r2SCAN run on Gd2GeO5 [Pnma], (001) surface, ending in O over Gd finished: calculated surface bandgap Eg = 1.67 eV